First-principles data

Crystal, Symmetry, Method, Remark, Result
Mn2IrCo2NiGa2, P-4m2, r²SCAN, -, magnetic moment 9.39 μB/formula unit
CaFe2Si2, I4/mmm, r²SCAN, other calculations of this phase find no net moment, total magnetic moment 4.05 μB/formula unit
CoPtPd2, Pmm2, HSEsol, another spin order may be lower, net magnetic moment 2.95 μB per formula unit
NaHF2, Pnnm, HSE06, -, magnetic moment per formula unit 0.00 μB
BaCaSi, P4/nmm, r²SCAN, -, total magnetic moment 0.00 μB/formula unit
KCuF4, P2_1/m, r²SCAN, -, net magnetic moment per formula unit 2.00 μB
BaHg2Bi, Fm-3m, r2SCAN+rVV10, -, magnetic moment per formula unit 0.00 μB
LaMg2MnP3, P6_3/mmc, r2SCAN+rVV10, -, net magnetic moment 0.00 μB/formula unit